{"compound": "tetragonal Ta2Ir2Au", "space_group": "P4/mbm, #127", "system": "Mössbauer signal from 193Ir nuclei", "method": "r2SCAN meta-GGA", "Ir Mössbauer shift δ (w.r.t. Ir metal) [mm/s]": 1.57}